Calculated properties

formula; symmetry; method; remark; energy of mixing from InN and AlN in the Fm-3m structure [meV/atom]
cubic AlIn3N4; No. 221; SevenNet-0 (machine-learned potential); doubtful: the cell and its end members may not have kept one structure; 170.1